1. Pt6Si3Ge (space group C2/m, #12): PET-OMat-S (machine-learned potential) energy of formation -0.61 eV/atom
2. B20 PdAl: r2SCAN meta-GGA energy of formation -0.93 eV/atom; vs experimental value: PdAl (phase not stated): formation enthalpy -185 kJ/mol
3. Mg2Hg4Te3Se3 (space group P1, #1): PET-OMat-S (machine-learned potential) energy of formation -0.44 eV/atom
4. Sr7CaRh2O12 (space group R32, #155): r2SCAN meta-GGA energy of formation -2.55 eV/atom
5. C16H11AgN4O3 (space group P-1, #2): r2SCAN+rVV10 energy of formation 0.10 eV/atom
6. TaPt8 (space group I4/mmm): r2SCAN meta-GGA energy of formation -0.45 eV/atom
7. LiCuInAlTe2S2 (space group P1, #1): HSE06 hybrid DFT energy of formation -0.80 eV/atom
8. ReCN (space group P-6m2, #187): r2SCAN meta-GGA energy of formation 0.14 eV/atom